compound & space group & functional & remark & magnetization M [Bohr magnetons per atom] \\
\hline
A-site-ordered perovskite Cu3LaO12Ru4 & - & DFT-r2SCAN & - & 0.20 \\
C12H10Cu3N36O2 & No. 2 & r2SCAN+rVV10 & - & 0.02 \\
AgCo4CuTi6 & No. 139 & DFT (LDA) & - & 0.00 \\
GeIn2MgN4 & No. 121 & r2SCAN+rVV10 & - & 0.00 \\
CuAuGa & P-62m & DFT-r2SCAN & - & 0.00 \\
Ca2LaMg & P4mm & DFT-r2SCAN & - & 0.33 \\
RuRh3 & R-3m & DFT-PBEsol & - & 0.00 \\
Al2NbTe6V & No. 2 & r2SCAN+rVV10 & the magnetic order is undecided & 0.01 \\
AlGeV & No. 43 & DFT-r2SCAN & - & 0.00 \\
Cl6LiNpRb2 & No. 12 & r2SCAN+U & - & 0.40 \\
Fe8GaGe2 & No. 71 & DFT-r2SCAN & - & 1.83 \\
ZrFe4Sn & F-43m & DFT-r2SCAN & - & 1.61 \\
fergusonite LaNbO4 & C2/c & DFT-PBEsol & - & 0.00 \\
Se2Te2Y3 & No. 12 & r2SCAN+rVV10 & - & 0.00 \\
TlBaMnBr5 & C2/c & r2SCAN+U+rVV10 & - & 0.00 \\
Al31CeN32 & No. 215 & DFT-r2SCAN & the magnetic order is undecided & 0.02 \\
CdEuPt & No. 62 & DFT-r2SCAN & - & 2.33 \\
AsGaGe & No. 156 & r2SCAN+rVV10 & - & 0.00 \\
AlHfNi & No. 189 & DFT-r2SCAN & - & 0.00 \\
Mg7O24Si8 & No. 12 & DFT-r2SCAN & - & 0.00 \\
O6PtTeZn & No. 163 & r2SCAN+rVV10 & - & 0.00 \\
ErNiAs & P63/mmc & DFT-r2SCAN & 4f moments left out & 0.00 \\
Co2RhIrSe8 & P2/m & DFT-r2SCAN & - & 0.30 \\
Pt2Si3 & No. 194 & DFT-r2SCAN & - & 0.00 \\